Simulation summary

PtV2 (Fmmm); DFT-r2SCAN; unscreened Drude ħω_p 4.23 eV; minimum unscreened ħω_p over polarizations 3.83 eV; lowest bulk plasmon energy 12.89 eV; solar absorptivity of the opaque material 38 %; luminous transmittance of a 10 nm thick film 12 %; width of the hyperbolic region 0.00 eV
CuMg2Sc3 (P4/mmm); DFT-r2SCAN; unscreened Drude ħω_p 3.80 eV; minimum unscreened ħω_p over polarizations 3.22 eV; lowest bulk plasmon energy 12.27 eV; plasmonic figure of merit −ε′/ε″ at 633 nm 0.45; solar absorptivity of the opaque material 40 %; luminous transmittance of a 10 nm thick film 36 %
Ir2MgSi (Cmcm); DFT-r2SCAN; unscreened Drude ħω_p 5.32 eV; minimum unscreened ħω_p over polarizations 2.88 eV; lowest bulk plasmon energy 22.94 eV; solar absorptivity of the opaque material 43 %; luminous transmittance of a 10 nm thick film 31 %; width of the hyperbolic region 0.00 eV
Al3Ge3Sc (R-3); DFT-r2SCAN; unscreened Drude ħω_p 2.14 eV; minimum unscreened ħω_p over polarizations 1.87 eV; lowest bulk plasmon energy 15.75 eV; solar absorptivity of the opaque material 52 %; luminous transmittance of a 10 nm thick film 21 %; width of the hyperbolic region 0.00 eV
Hf6PdSe2 (P-62m); DFT-r2SCAN; unscreened Drude ħω_p 3.05 eV; minimum unscreened ħω_p over polarizations 1.16 eV; lowest bulk plasmon energy 18.90 eV; plasmonic figure of merit −ε′/ε″ at 633 nm 0.09; solar absorptivity of the opaque material 41 %; luminous transmittance of a 10 nm thick film 21 %
AlCu4Ti (Cmmm); DFT-r2SCAN; unscreened Drude ħω_p 3.70 eV; minimum unscreened ħω_p over polarizations 3.09 eV; lowest bulk plasmon energy 14.68 eV; solar absorptivity of the opaque material 46 %; luminous transmittance of a 10 nm thick film 22 %; width of the hyperbolic region 0.00 eV
Ag3BaS3 (P63/m); r2SCAN+rVV10; unscreened Drude ħω_p 2.10 eV; minimum unscreened ħω_p over polarizations 1.10 eV; lowest bulk plasmon energy 1.71 eV; width of the transparent region above the plasmon frequency 1.61 eV; solar absorptivity of the opaque material 73 %; luminous transmittance of a 10 nm thick film 93 %
Er2Pd2In (P4/mbm); DFT-r2SCAN; unscreened Drude ħω_p 3.79 eV; minimum unscreened ħω_p over polarizations 3.36 eV; lowest bulk plasmon energy 13.33 eV; plasmonic figure of merit −ε′/ε″ at 633 nm 0.23; solar absorptivity of the opaque material 39 %; luminous transmittance of a 10 nm thick film 32 %
Al3AuIr2Zr3 (P-62m); DFT-r2SCAN; unscreened Drude ħω_p 3.46 eV; minimum unscreened ħω_p over polarizations 0.97 eV; lowest bulk plasmon energy 16.48 eV; solar absorptivity of the opaque material 43 %; luminous transmittance of a 10 nm thick film 17 %; width of the hyperbolic region 0.51 eV
AuIr2Zn8 (Cmmm); DFT-r2SCAN; unscreened Drude ħω_p 4.92 eV; minimum unscreened ħω_p over polarizations 4.28 eV; lowest bulk plasmon energy 14.54 eV; plasmonic figure of merit −ε′/ε″ at 633 nm 0.46; solar absorptivity of the opaque material 36 %; luminous transmittance of a 10 nm thick film 30 %
IrMnRhTi (F-43m); DFT-r2SCAN; unscreened Drude ħω_p 2.82 eV; lowest bulk plasmon energy 10.47 eV; solar absorptivity of the opaque material 42 %; luminous transmittance of a 10 nm thick film 16 %; avg. Im ε_inter for λ from 800 to 2500 nm 39
Ag6BaIn6 (Immm); DFT-r2SCAN; unscreened Drude ħω_p 4.67 eV; minimum unscreened ħω_p over polarizations 4.25 eV; lowest bulk plasmon energy 9.69 eV; plasmonic figure of merit −ε′/ε″ at 633 nm 0.83; solar absorptivity of the opaque material 27 %; luminous transmittance of a 10 nm thick film 20 %